Calculated properties

LaNpBr₆ in P6̄, no. 174
functional: r2SCAN+rVV10
formation energy per atom: -2.10 eV/atom

Zr₆PdIn₂ in P6̄2m, no. 189
functional: r²SCAN
N_4d(EF) of Zr in states/(eV·Zr atom): 1.02
N_4d(EF) of Pd in states/(eV·Pd atom): 0.14
N_5s(EF) of In in states/(eV·In atom): 0.020
N_5p(EF) of In in states/(eV·In atom): 0.30

TaVSi₂P₂ in P4mm, no. 99
functional: PET-OMat-S (machine-learned potential)
incompressibility: 171 GPa

EuAgTiO4 in Pbcm
functional: r²SCAN
αs (opaque sample): 83 %
VLT (10 nm film): 86 %
bandwidth of hyperbolic dispersion: 0.00 eV
avg. Im ε_inter for λ from 800 to 2500 nm: 1.6

LaOs₂Si₂ in I4/mmm, no. 139
functional: PBEsol with spin–orbit coupling
temperature coefficient of resistivity at 300 K: 0.37 % per K
ρ(77 K): 3.4 μΩ·cm
resistivity of a 8 nm nanowire along the most favorable of the three axes at 300 K: 22 μΩ·cm
300 K current-weighted mean free path of conduction electrons: 7.6 nm
Drude momentum relaxation time at 300 K: 14 fs
electronic thermal conductivity from the Wiedemann–Franz law at 300 K: 35 W/m-K

CsSrLaBr₆ in P3̄1c, no. 163
functional: r2SCAN+rVV10
convex hull distance ΔE_hull: 79 meV per atom
E_coh per atom: 3.99 eV/atom
mass per unit volume: 3.59 g/cm³

Rb₃CaMn₂Cl₉ in P3̄m1, no. 164
functional: r2SCAN+U+rVV10
4p-projected electron count per Rb site in the occupied bands: 6.0
occupied Rb 4p band center relative to the valence band maximum: -9.14 eV
3d-projected electron count per Mn site in the occupied bands: 5.2
occupied Mn 3d band center relative to the valence band maximum: -2.39 eV
3p-projected electron count per Cl site in the occupied bands: 5.7
occupied Cl 3p band center relative to the valence band maximum: -1.78 eV

VCuAl₂ in P4/mmm, no. 123
functional: PET-MAD-S 1.6 (machine-learned potential)
incompressibility: 135 GPa

CuAl in Pmma, no. 51
functional: r²SCAN
square root of the a-axis mean-square displacement of Cu at 298 K: 0.085 Å
RMS atomic displacement (Cu, b axis, 298 K): 0.088 Å
298 K rms displacement ⟨u_c²⟩^(1/2) of copper atoms: 0.086 Å
square root of the a-axis mean-square displacement of Al at 298 K: 0.083 Å
RMS atomic displacement (Al, b axis, 298 K): 0.073 Å
298 K rms displacement ⟨u_c²⟩^(1/2) of aluminum atoms: 0.084 Å

TlAgTiBr₆ in P312, no. 149
functional: r2SCAN+rVV10
volume: 31.7 A^3/atom

AgZn₃ in I4/mmm, no. 139, same cell size and shape as PdZn₃
functional: r²SCAN
DOS within ~0.2 eV of EF: 0.232 states/eV per atom
direction-averaged Drude plasma frequency: 9.152 eV
ab-plane unscreened plasma frequency: 9.373 eV
Drude plasma frequency for light polarized along c: 8.693 eV
mean ρ0 × λ over crystal directions: 8.840 10⁻¹⁶ Ω m²
resistivity–mean free path product in the basal plane: 8.560 10⁻¹⁶ Ω m²

Al₂S₃ in R3̄, no. 148
functional: GGA-PBEsol
min. optical phonon freq. at Γ (imag. as negative): 161.9 cm-1
direction-averaged lattice contribution to the thermal conductivity at 300 K: 7.247 W/m-K
phonon thermal conductivity κph in the plane normal to c at 300 K: 7.978 W/m-K
c-axis lattice thermal conductivity at 300 K: 5.784 W/m-K
isotopically pure lattice thermal conductivity κ_pure at 300 K, averaged over x, y and z: 7.267 W/m-K